Computed values

DyFeO3 (Pnma, #62) by HSE06+D3 -> volume of the unit cell 219.0 Å³, number of formula units Z 4, volume per atom 10.95 Å³